DFT results

We ran r²SCAN on hexagonal ZrFeAs [P-62m] and found that its volume of the unit cell (Z = 3) is 142.5 Å³.